DFT results

rhombohedral IrRu$_{6}$ (space group R$\bar{3}$m) by PBEsol → unit cell volume (hexagonal axes, Z = 3) 282.9 Å³
orthorhombic YScBN$_{3}$ (space group Imm2) by PBEsol → conventional cell volume 138.9 Å³, number of formula units Z 2
orthorhombic Ti$_{2}$CuAl (space group Amm2) by HSE06 → unit cell volume 124.3 Å³, number of atoms in the cell 8
cubic Sr$_{3}$Au$_{4}$Al$_{4}$ (space group I$\bar{4}$3m) by r2SCAN → cell volume V 515.7 Å³, number of formula units Z 2